First-principles data

With MACE-MPA-0 (machine-learned potential), we obtain for CsCl-type FeAl an energy per atom referenced to the Pnma structure of -71.24 meV per atom.